{"compound": "InSb2Se4Br", "space_group": "C2/m", "system": "sheet, 1 layer", "method": "PBE+D3(BJ)", "energy of cleavage [J/m^2]": 0.5}
{"compound": "GaSe (gallium(II) selenide)", "space_group": "C2/m", "system": "2D sheet, layer count 2", "method": "PET-MAD-S 1.6+D3(BJ) (machine-learned potential)", "energy of cleavage [J/m^2]": 0.2}
{"compound": "In5GaSe6", "space_group": "Cm", "system": "2D sheet, layer count 2", "method": "PET-MAD-S 1.6+D3(BJ) (machine-learned potential)", "energy of cleavage [J/m^2]": 0.3}
{"compound": "SnPtS4", "space_group": "P2/m", "system": "sheet, 3 layers", "method": "PBE+D3(BJ)", "energy of cleavage [J/m^2]": 0.4}
{"compound": "C (carbon)", "space_group": "R-3m", "system": "2D sheet, layer count 4", "method": "optB86b-vdW", "energy of cleavage [J/m^2]": 0.4}
{"compound": "NiSBr", "space_group": "Pmmn", "system": "2D sheet, layer count 2", "method": "optB88-vdW", "energy of cleavage [J/m^2]": 0.5}
{"compound": "HfSeTe", "space_group": "P3m1", "system": "2D sheet, 1L nanosheet", "method": "PBE+D3(BJ)", "energy of cleavage [J/m^2]": 0.5}
{"compound": "Bi2Te3", "space_group": "R-3m", "system": "sheet, 1 layer", "method": "PBE+D3(BJ)", "energy of cleavage [J/m^2]": 0.5}
{"compound": "Mo4SSe7", "space_group": "Cm", "system": "2D sheet, layer count 2", "method": "MACE-MPA-0+D3(BJ) (machine-learned potential)", "energy of cleavage [J/m^2]": 0.5}
{"compound": "Hf3Zr2S9Se", "space_group": "Cm", "system": "2D sheet, layer count 2", "method": "rVV10", "energy of cleavage [J/m^2]": 0.4}
{"compound": "PbC2O4 (lead(II) oxalate)", "space_group": "P-1", "system": "2D sheet, layer count 2", "method": "LDA", "energy of cleavage [J/m^2]": 0.5}
{"compound": "MoSTe", "space_group": "R3m", "system": "sheet, 3 layers", "method": "SevenNet-l3i5+D3(BJ) (machine-learned potential)", "energy of cleavage [J/m^2]": 0.6}
{"compound": "PtPBr", "space_group": "P3m1", "system": "sheet, 3 layers", "method": "PBE+D3(BJ)", "energy of cleavage [J/m^2]": 0.4}
{"compound": "Ge4SSe3", "space_group": "Pmc21", "system": "sheet, 2 layers", "method": "LDA", "energy of cleavage [J/m^2]": 0.5}
{"compound": "monoclinic gallium(II) telluride", "space_group": "C2/m", "system": "2D sheet, 1L nanosheet", "method": "SevenNet-l3i5+D3(BJ) (machine-learned potential)", "energy of cleavage [J/m^2]": 0.3}
{"compound": "Sn3ZnO4", "space_group": "Pmm2", "system": "2D sheet, layer count 3", "method": "MACE-MPA-0+D3(BJ) (machine-learned potential)", "energy of cleavage [J/m^2]": 0.5}
{"compound": "HfSn2S5Se", "space_group": "Cm", "system": "2D sheet, layer count 2", "method": "PET-OMAD-S+D3(BJ) (machine-learned potential)", "energy of cleavage [J/m^2]": 0.5}
{"compound": "VOCl (vanadium(III) oxide chloride)", "space_group": "Pmmn", "system": "2D sheet, 1L nanosheet", "method": "rev-vdW-DF2", "energy of cleavage [J/m^2]": 0.2}
{"compound": "SnO (stannous oxide)", "space_group": "Pnma", "system": "2D sheet, layer count 2", "method": "rVV10", "energy of cleavage [J/m^2]": 0.4}
{"compound": "1T-HfS2", "space_group": "P-3m1", "system": "sheet, 4 layers", "method": "PBE+D3(BJ)", "energy of cleavage [J/m^2]": 0.4}
{"compound": "CuI (cuprous iodide)", "space_group": "P3m1", "system": "2D sheet, 1L nanosheet", "method": "PET-MAD-S 1.6+D3(BJ) (machine-learned potential)", "energy of cleavage [J/m^2]": 0.3}
{"compound": "BeCl2 (beryllium dichloride)", "space_group": "P-3m1", "system": "2D sheet, layer count 3", "method": "PBEsol+D3(BJ)", "energy of cleavage [J/m^2]": 0.3}
{"compound": "1T-titanium(IV) selenide", "system": "2D sheet, 1L nanosheet", "method": "PBE+D3(BJ)", "energy of cleavage [J/m^2]": 0.6}
{"compound": "Pd2TeSe3", "space_group": "P21", "system": "2D sheet, 1L nanosheet", "method": "CHGNet 0.3.0 (machine-learned potential)", "remark": "doubtful: it includes the strain energy of another functional's geometry", "energy of cleavage [J/m^2]": 0.2}